First-principles data

[r²SCAN] La2S6O21 (No. 2): modulus of rigidity = 19.7 GPa, Young modulus = 50.4 GPa, Poisson's ratio (μ) = 0.28, D_calc = 3.25 g/cc, modulus of hydrostatic compression = 35.2 GPa, universal elastic anisotropy (AU) = 0.83
[r2SCAN+rVV10] SrCa2As2 (No. 164): modulus of rigidity = 23.6 GPa, Young modulus = 59.6 GPa, Poisson's ratio (μ) = 0.26, D_calc = 3.49 g/cc, modulus of hydrostatic compression = 40.0 GPa, universal elastic anisotropy (AU) = 0.78
[r²SCAN] Ti4GaC3 MAX phase: modulus of rigidity = 149 GPa, Young modulus = 353 GPa, Poisson's ratio (μ) = 0.19, D_calc = 5.18 g/cc, modulus of hydrostatic compression = 186 GPa, universal elastic anisotropy (AU) = 0.04
[r²SCAN] Y3Co3Si7 (No. 38): modulus of rigidity = 64 GPa, Young modulus = 166 GPa
[r²SCAN] ErVO3 (Pnma): modulus of rigidity = 95 GPa, Young modulus = 247 GPa
[r²SCAN] Y5P4S (No. 87): modulus of rigidity = 65.8 GPa, Young modulus = 160 GPa, Poisson's ratio (μ) = 0.21, D_calc = 4.42 g/cc, modulus of hydrostatic compression = 92.4 GPa, universal elastic anisotropy (AU) = 0.41
[r²SCAN] Ti3NbAu2C2 (No. 156): modulus of rigidity = 67.7 GPa, Young modulus = 180 GPa, Poisson's ratio (μ) = 0.33, D_calc = 9.62 g/cc, modulus of hydrostatic compression = 178 GPa, universal elastic anisotropy (AU) = 0.42
[r2SCAN+U] Magnéli phase V5O9 (No. 2): modulus of rigidity = 91 GPa, Young modulus = 236 GPa
[r2SCAN+U] Na2Ni3Cl8 (No. 166): modulus of rigidity = 15 GPa, Young modulus = 40 GPa
[r²SCAN] Ba4PtAu2 (No. 12): modulus of rigidity = 8.9 GPa, Young modulus = 23.7 GPa, Poisson's ratio (μ) = 0.33, D_calc = 6.69 g/cc, modulus of hydrostatic compression = 23.5 GPa, universal elastic anisotropy (AU) = 1.1
[r²SCAN] TiTa3Fe8 (No. 160): modulus of rigidity = 102 GPa, Young modulus = 258 GPa, Poisson's ratio (μ) = 0.26, D_calc = 10.8 g/cc, modulus of hydrostatic compression = 183 GPa, universal elastic anisotropy (AU) = 0.17
[r²SCAN] CrCoGa2 (No. 225): modulus of rigidity = 56 GPa, Young modulus = 146 GPa
[r²SCAN] Ca2Ni4AlGe3 (No. 115): modulus of rigidity = 40.8 GPa, Young modulus = 109 GPa, Poisson's ratio (μ) = 0.33, D_calc = 5.77 g/cc, modulus of hydrostatic compression = 105 GPa, universal elastic anisotropy (AU) = 0.81
[r2SCAN+rVV10] (NH4)4(HTeOF3)(HTeSO5F3)(SO4) (No. 1): modulus of rigidity = 10.5 GPa, Young modulus = 27.8 GPa, Poisson's ratio (μ) = 0.32, D_calc = 2.72 g/cc, modulus of hydrostatic compression = 24.7 GPa, universal elastic anisotropy (AU) = 0.39
[r²SCAN] Ta4MoMn (P4/mmm): modulus of rigidity = 91.8 GPa, Young modulus = 243 GPa, Poisson's ratio (μ) = 0.32, D_calc = 14.9 g/cc, modulus of hydrostatic compression = 229 GPa, universal elastic anisotropy (AU) = 0.34
[r²SCAN] Ca2PtGe3 (P6/mmm): modulus of rigidity = 45.3 GPa, Young modulus = 112 GPa, Poisson's ratio (μ) = 0.24, D_calc = 6.25 g/cc, modulus of hydrostatic compression = 63.7 GPa, universal elastic anisotropy (AU) = 0.91
[r²SCAN] strontium aluminum tantalate (No. 123): modulus of rigidity = 124 GPa, Young modulus = 304 GPa, Poisson's ratio (μ) = 0.23, D_calc = 6.61 g/cc, modulus of hydrostatic compression = 185 GPa, universal elastic anisotropy (AU) = 0.06
[r2SCAN+rVV10] Ba2ZnAsN (No. 11): modulus of rigidity = 25.9 GPa, Young modulus = 66.0 GPa, Poisson's ratio (μ) = 0.27, D_calc = 5.54 g/cc, modulus of hydrostatic compression = 48.2 GPa, universal elastic anisotropy (AU) = 0.37
[r²SCAN] Mg6CuIn (I4/mmm): modulus of rigidity = 17.4 GPa, Young modulus = 46.3 GPa, Poisson's ratio (μ) = 0.33, D_calc = 3.25 g/cc, modulus of hydrostatic compression = 46.2 GPa, universal elastic anisotropy (AU) = 4.1
[r²SCAN] LaHTe (No. 187): modulus of rigidity = 44 GPa, Young modulus = 108 GPa
[r²SCAN] Sr2MnS2F2 (No. 115): modulus of rigidity = 34.4 GPa, Young modulus = 87.0 GPa, Poisson's ratio (μ) = 0.27, D_calc = 4.03 g/cc, modulus of hydrostatic compression = 61.8 GPa, universal elastic anisotropy (AU) = 0.38
[r²SCAN] Ti4Fe7Ge6 (No. 229): modulus of rigidity = 60.6 GPa, Young modulus = 157 GPa, Poisson's ratio (μ) = 0.29, D_calc = 7.25 g/cc, modulus of hydrostatic compression = 126 GPa, universal elastic anisotropy (AU) = 0.11
[r²SCAN] LaBiO4 (P21/c): modulus of rigidity = 65 GPa, Young modulus = 168 GPa
[r2SCAN+U] LiCrTc2O6 (No. 146): modulus of rigidity = 49 GPa, Young modulus = 132 GPa
[r²SCAN] VPt4Zn3 (No. 123): modulus of rigidity = 82.5 GPa, Young modulus = 218 GPa, Poisson's ratio (μ) = 0.32, D_calc = 15 g/cc, modulus of hydrostatic compression = 200 GPa, universal elastic anisotropy (AU) = 0.55
[r2SCAN+rVV10] SiSe2F5 (No. 12): modulus of rigidity = 19.0 GPa, Young modulus = 49.2 GPa, Poisson's ratio (μ) = 0.29, D_calc = 3.76 g/cc, modulus of hydrostatic compression = 33.3 GPa, universal elastic anisotropy (AU) = 8.3
[r²SCAN] K2SrCdSb2 (No. 26): modulus of rigidity = 15 GPa, Young modulus = 38 GPa
[r²SCAN] NaCaSb (No. 189): modulus of rigidity = 25 GPa, Young modulus = 61 GPa
[r²SCAN] NbSb3(PO4)6 (No. 146): modulus of rigidity = 30.4 GPa, Young modulus = 78.5 GPa, Poisson's ratio (μ) = 0.29, D_calc = 3.62 g/cc, modulus of hydrostatic compression = 62.5 GPa, universal elastic anisotropy (AU) = 1.4
[r²SCAN] Tl3MnO6 (No. 148): modulus of rigidity = 33 GPa, Young modulus = 92 GPa
[r²SCAN] BaP10 (No. 36): modulus of rigidity = 21.0 GPa, Young modulus = 51.0 GPa, Poisson's ratio (μ) = 0.22, D_calc = 2.94 g/cc, modulus of hydrostatic compression = 25.9 GPa, universal elastic anisotropy (AU) = 2.4
[r2SCAN+rVV10] Cs3(P2O2F10)(PF6) (P-1): modulus of rigidity = 8 GPa, Young modulus = 21 GPa